Calculated properties

When Ca2Cd3Se4Te [Cm] (+1.5% uniaxial strain along [100]) is calculated with CAM-B3LYP, the theoretical minimum direct energy gap is 4.366 eV.
When orthorhombic MgNiAl3 [Pnma] is calculated with r2SCAN meta-GGA, the first-neighbor distance r(Ni–Al) is 2.37 Å and the first-neighbor distance r(Mg–Ni) is 2.75 Å.
We ran DFT-LDA on tetragonal Ni2AuIn [P4/mmm] and found that its lowest optical phonon frequency at Γ (imaginary shown as negative) is 102.2 1/cm.
We ran HSE06 with spin–orbit coupling on the In0.0625Al0.9375As/Al0.375Ga0.625As interface on GaAs(001) and found that its ΔEc (Al0.375Ga0.625As relative to In0.0625Al0.9375As) is 0.183 eV, its ΔEv (In0.0625Al0.9375As relative to Al0.375Ga0.625As) is -0.293 eV, its theoretical energy gap of In0.0625Al0.9375As is 1.923 eV and its theoretical energy gap of Al0.375Ga0.625As is 1.812 eV.
We ran r²SCAN+rVV10 with HSE06 band edges on a vacant S site in tetragonal InAsS4 [I-4] and found that its zero-phonon line energy E_ZPL for capture of a hole by the defect with charge -1 is 2.13 eV, its Franck-Condon shift dFC for capture of a hole by a center of charge -1 is 0.57 eV, its mean energy of the phonons coupled to hole capture by a centre of charge -1 is 22 meV, its lower bound on the Huang–Rhys factor S for hole capture in charge state -1 is 25.3, its classical activation energy for non-radiative capture of a hole by the defect with charge -1 is 1.07 eV and its luminescence peak if a centre of charge -1 captures a hole radiatively is 1.56 eV.
When EuInAs [P4/nmm] is calculated with r²SCAN+rVV10, the first-neighbor distance r(In–As) is 2.59 Å and the first-neighbor distance r(Eu–As) is 2.98 Å.
When rhombohedral Bi6TeO12 [R-3] is calculated with r2SCAN meta-GGA, the high-frequency dielectric constant ε∞ (r2SCAN) is 5.48.
We ran r²SCAN+rVV10 on Pm-3m LaSn3(100) on P-43m Cu3TaS4(100) (remark: this method failed a lab check: work of separation) and found that its interfacial work of separation is 1.05 J/m².